{"compound": "2H-WS₂", "system": "complex formed by a N substitutional on S and a Re substitutional on W", "method": "HSE06", "remark": "shallow levels aren't counted", "q (only stable state) [e]": 0}